Simulation summary

With r2SCAN+rVV10, we obtain for RhPb₂CsO₆ [P3̄1m, #162] a cell volume of 198.7 Å³, a number of atoms in the cell of 10 and a volume per atom of 19.87 Å³. With r2SCAN, we obtain for W3Ni [Pm-3m] a conventional cell volume of 58.27 Å³ and a number of atoms in the cell of 4. With r2SCAN+D3(BJ), we obtain for SOBr2 [P21/m] a unit-cell volume of 212.5 Å³, a number of atoms in the cell of 8 and a volume per atom of 26.56 Å³. Calculations on LiTiRuP [F-43m] with PBEsol yield a volume of the unit cell of 198.2 Å³, a number of formula units Z of 4 and a volume per atom of 12.39 Å³.